TaAg2In (P4mm) / PET-OMAD-S (machine-learned potential) / cell volume V (4 atoms) 70.97 Å³
rock-salt lead(II) selenide / hybrid DFT (HSE06) / volume of the unit cell 235.2 Å³ / number of atoms in the cell 8
W2Ag2CuAl3 (P4mm) / hybrid DFT (HSE06) / volume of the conventional unit cell 121.8 Å³ / number of atoms in the cell 8
β′-molybdic oxide / DFT (r2SCAN) / volume of the unit cell (Z = 8) 429.2 Å³
triclinic Zn2SnSiSbP3 (P1) / hybrid DFT (HSE06) / volume of the unit cell 182.5 Å³ / number of atoms in the cell 8
orthorhombic Fe6GaAl5 (Cmmm) / DFT (r2SCAN) / unit cell volume (24 atoms) 306.7 Å³
monoclinic Zr2NiS4 (Cm) / hybrid DFT (HSE06) / volume of the unit cell (14 atoms) 269.8 Å³
tetragonal RuPt2Zn (I-4m2) / DFT (r2SCAN) / volume of the conventional unit cell 114.9 Å³ / number of atoms in the cell 8
monoclinic MgPd6Ag3 (P2_1/m) / DFT (r2SCAN) / volume of the unit cell (Z = 2) 314.0 Å³
tetragonal ZrTi3O8 (P-4m2) / PET-OMAD-S (machine-learned potential) / unit cell volume 144.1 Å³ / number of atoms in the cell 12
monoclinic Li6AlTa24Se49 (Cm) / r2SCAN+D4 / conventional cell volume (160 atoms) 3517 Å³
WIr2 (Cmcm) / DFT (r2SCAN) / conventional cell volume 175.3 Å³ / number of atoms in the cell 12
FrK2Au3Sb2 (R-3m) / PET-MAD-S 1.6 (machine-learned potential) / volume of the unit cell (hexagonal axes) 793.1 Å³ / number of formula units Z 3
tetragonal Cs2SrPbBi2 (P-4m2) / DFT-PBEsol / conventional cell volume (Z = 1) 273.7 Å³ / volume per atom 45.62 Å³
tetragonal BaCu2InS4 (I-42m) / DFT (r2SCAN) / unit-cell volume 356.5 Å³ / number of atoms in the cell 16
Li4Ti4O7N (Pmm2) / DFT (r2SCAN) / cell volume V 140.3 Å³ / number of formula units Z 1
monoclinic SrLi2Se2 (C2/c) / PET-OMat-S (machine-learned potential) / unit-cell volume 501.7 Å³ / number of atoms in the cell 20
tetragonal Ti2NiPtGe2 (P-4m2) / DFT (LDA) / volume of the unit cell 94.03 Å³ / number of formula units Z 1
cubic Zr3In (Pm-3n) / PET-OMAD-S (machine-learned potential) / conventional cell volume (8 atoms) 173.0 Å³
orthorhombic YSiHBrF3 (Cmcm) / DFT (r2SCAN) / unit cell volume (56 atoms) 1160 Å³
tetragonal GdNb2Al4 (I4/mmm) / PET-OMat-S (machine-learned potential) / cell volume 263.0 Å³ / number of atoms in the cell 14 / volume per atom 18.78 Å³
trigonal Na2GeTeO6 (P-31c) / DFT (r2SCAN) / cell volume V 243.2 Å³ / number of formula units Z 2
Pt3Ni3Ge2Si (Pm) / DFT-PBE / cell volume V (9 atoms) 125.3 Å³
orthorhombic In2O3 (indium sesquioxide) (Pbcn) / optB86b-vdW / cell volume V 251.6 Å³ / number of atoms in the cell 20
rhombohedral NiFe (R-3m) / DFT-PBEsol / unit cell volume (hexagonal axes, 6 atoms) 64.45 Å³
α-Hf2O(PO4)2 (C2/m) / r2SCAN+rVV10 / unit cell volume (Z = 4) 666.1 Å³
Lu5YO9 (P3m1) / r2SCAN+rVV10 / unit cell volume (Z = 1) 190.3 Å³
hexagonal Cs6AgAuSe2 (P-6m2) / AM05 / cell volume (10 atoms) 568.1 Å³ / volume per atom 56.81 Å³
K4Co7O16 (P21) / hybrid DFT (HSE06) (remark: doubtful: the cell isn't fully relaxed) / cell volume V (Z = 2) 667.8 Å³ / volume per atom 12.37 Å³
cubic Mn3V2Si3O12 (Ia-3d) / r2SCAN+U / conventional cell volume 1662 Å³ / number of formula units Z 8
chalcopyrite zinc tin arsenide / DFT-PBEsol / volume of the unit cell (16 atoms) 400.6 Å³
monoclinic Zn2HgGe3As6 (C2) / SevenNet-0 (machine-learned potential) / cell volume V 589.8 Å³ / number of atoms in the cell 24